Calculated properties

Task: estimate the DFT (r2SCAN) result for U4Co7B6 [Im-3m].
Answer: theoretical band gap E$_{g}$ 0.00 eV